At the r2SCAN with HSE06 band edges level, F substituting for O in SnTiO4 (Cm, #8) (site 2a at 0.12 0 0.78, in the growth that favours it most) (remark: further charges may be stable) shows a formation energy with Fermi level at valence band top (charge +1) of -2.84 eV and a formation energy with Fermi level at valence band top (charge 0) of 0.27 eV.